Simulation summary

NiO4V (Imma, #74), +2.4% biaxial strain in (001), no Poisson relaxation by PBEsol+DMFT -> electronic heat capacity coefficient γ 26.652 mJ/(mol K²)
L12 Pt3Ti (Pm-3m, #221) by PBEsol+DMFT -> electronic heat capacity coefficient γ 2.992 mJ/(mol K²)
CaFePtSi2 (I-4m2) by PBEsol+DMFT -> electronic heat capacity coefficient γ 6.060 mJ/(mol K²)
ordered Mo0.5W0.5FeAs2 (Pm, #6) by PBEsol+DMFT -> electronic heat capacity coefficient γ 41.32 mJ/(mol K²)
PtRu2Zr3 (P4/mmm, #123) by PBEsol+DMFT -> electronic heat capacity coefficient γ 10.332 mJ/(mol K²)
CoRh2Se6, film with its surfaces parallel to the (100) planes, slab thickness of about 9 Å, indexed in the ordered cell, Se atoms nearest the surface replaced with Te by PBEsol+DMFT -> electronic heat capacity coefficient γ 21.204 mJ/(mol K²)
Mo3Se6SnTe2 (P3m1, #156), P = 4.5 GPa by PBEsol+DMFT -> electronic heat capacity coefficient γ 20.12 mJ/(mol K²)
Au2InPd (I-4m2, #119) by PBEsol+DMFT -> electronic heat capacity coefficient γ 3.432 mJ/(mol K²)
C4SiTiV2 (Pmm2, #25) by PBEsol+DMFT -> electronic heat capacity coefficient γ 9.904 mJ/(mol K²)
NbVAu2 (P4/mmm), +1.5% biaxial strain in the (110) plane, other dimensions held by PBEsol+DMFT -> electronic heat capacity coefficient γ 18.848 mJ/(mol K²)
B6MgTi2 (P6/mmm, #191) by PBEsol+DMFT -> electronic heat capacity coefficient γ 4.518 mJ/(mol K²)
Hf4MoIr3 (Fmmm) by PBEsol+DMFT -> electronic heat capacity coefficient γ 7.512 mJ/(mol K²)
Co6MnTi (P4/mmm, #123), (001) plane strained biaxially by +1.5% by PBEsol+DMFT -> electronic heat capacity coefficient γ 46.448 mJ/(mol K²)
Fe3Ge (Pm-3m) by PBEsol+DMFT -> electronic heat capacity coefficient γ 110.56 mJ/(mol K²)
CoMo3 (Pm-3n, #223) by PBEsol+DMFT -> electronic heat capacity coefficient γ 19.392 mJ/(mol K²)
CrC (Fm-3m), -1.6% biaxial strain in the (110) plane by PBEsol+DMFT -> electronic heat capacity coefficient γ 9.584 mJ/(mol K²)
BOTi4 (P2/m, #10) by PBEsol+DMFT -> electronic heat capacity coefficient γ 13.344 mJ/(mol K²)
Au2Ti (I4/mmm, #139), (100) plane strained biaxially by +2.4% by PBEsol+DMFT -> electronic heat capacity coefficient γ 10.323 mJ/(mol K²)
RuTaVW (F-43m, #216) by PBEsol+DMFT -> electronic heat capacity coefficient γ 11.668 mJ/(mol K²)
HfV2C2 (P3m1), on the lattice of HfTi2C2 by PBEsol+DMFT -> electronic heat capacity coefficient γ 16.130 mJ/(mol K²)
CoNi7 (Fm-3m, #225) by PBEsol+DMFT -> electronic heat capacity coefficient γ 178.08 mJ/(mol K²)
AlCoLa (C2/m, #12) by PBEsol+DMFT -> electronic heat capacity coefficient γ 6.990 mJ/(mol K²)
Fe9Al2Zn (P-3m1) by PBEsol+DMFT -> electronic heat capacity coefficient γ 286.6 mJ/(mol K²)
Ga2Ni2Pb (P63/mmc, #194), same cell size and shape as Pt2PbGa2 by PBEsol+DMFT -> electronic heat capacity coefficient γ 7.210 mJ/(mol K²)
Cr3N2 (R-3m), -2.4% uniaxial strain along [1-100] by PBEsol+DMFT -> electronic heat capacity coefficient γ 12.070 mJ/(mol K²)
Hf7Rh6 (R-3m, #166) by PBEsol+DMFT -> electronic heat capacity coefficient γ 28.03 mJ/(mol K²)
LaPtPdIn2 (P4/nmm) by PBEsol+DMFT -> electronic heat capacity coefficient γ 6.835 mJ/(mol K²)
C16 FeZr2 by PBEsol+DMFT -> electronic heat capacity coefficient γ 7.551 mJ/(mol K²)
C4Cr2SiTi (P3m1, #156) by PBEsol+DMFT -> electronic heat capacity coefficient γ 7.992 mJ/(mol K²)
AgBiIn2NiSb (C2, #5) by PBEsol+DMFT -> electronic heat capacity coefficient γ 7.680 mJ/(mol K²)
TiZrIn (I4mm), on the lattice of ScZrIn by PBEsol+DMFT -> electronic heat capacity coefficient γ 6.414 mJ/(mol K²)
Co3AgCu4 (Cm) by PBEsol+DMFT -> electronic heat capacity coefficient γ 138.72 mJ/(mol K²)